First-principles data

PbCd2SSe2 (No. 8), with the lattice vectors of HgCd2SSe2 / DFT (r2SCAN) / me* 0.54 m_e
C10H8CdClN3S (No. 2) / r²SCAN+rVV10 / me* 3.40 m_e
Sn2Pb2GeSTe4 (Imm2), +1% biaxial strain in the (001) plane, other dimensions held / DFT (r2SCAN) (remark: doubtful) / me* 0.38 m_e
Cs2La2ZrSe6 (C2/m) / r²SCAN+rVV10 / me* 0.87 m_e
Sr2OBrI (No. 12) / AM05 / me* 0.35 m_e
CsSb2Br7 (No. 2) / r²SCAN+rVV10 / me* 2.20 m_e
PbS (No. 160) / DFT (PBEsol) / me* 0.93 m_e; vs expt.: PbS (Fm-3m): electron mass 0.1 m_e
SmEuCuS3 (Pnma) / DFT (r2SCAN) / me* 0.93 m_e
Al2Se3 (No. 33) / DFT (PBEsol) (remark: doubtful) / me* 0.13 m_e
Nd2Hf2O5S2 (No. 139) / DFT (r2SCAN) / me* 0.56 m_e
LaLuO3 (P-6m2) / LDA (VWN) / me* 0.51 m_e
Na3Ba3Sb2Bi (P-62m), +1.2% shear strain between [11-20] and [0001] / DFT (PBEsol) / me* 0.17 m_e